compound & symmetry & theory & remark & total magnetic moment [μB/formula unit] \\
\hline
Fe2CoPt & P2/m & LDA & another spin order may be lower & 7.33 \\